Computed values

orthorhombic CrPdLiO4 in Imma, double counting: following, bands: r2scan, kelvin: 600, wavelength: 633 by r2SCAN+DMFT at 600 K with no U on the anions -> DMFT solar absorptance of a 200 nm film 65 %